According to r2SCAN, Sr2Ge2Bi (Cmmm) has a formation enthalpy of -0.70 eV atom⁻¹.

According to r2SCAN, Sc4CPS2 (P2/m, no. 10) has a theoretical bandgap energy of 0.00 eV.

According to r2SCAN+rVV10 shifted to the HSE06 gap, Na3DyBi2Se6 (C2/m, no. 12) (remark: 4f levels left out) has a theoretical absorption onset relative to the band gap of 0.50 eV, a direct absorption onset at α = 10 μm⁻¹ of 2.97 eV, a coefficient of direct absorption for 589 nm light of 0.00 per μm and a limiting efficiency of a 0.5-micrometre-thick solar cell based on the direct absorption spectrum of 5.7 %.

According to r2SCAN+SOC, TaNbCo3Cu (R3m) (+1.5% biaxial strain in the (0001) plane) has an electronic density of states near the Fermi level (within about 0.2 eV) of 1.037 states/eV per atom, an elastic strain energy of 7.937 meV/atom and a mean in-plane stress (negative in compression) of 6.448 GPa.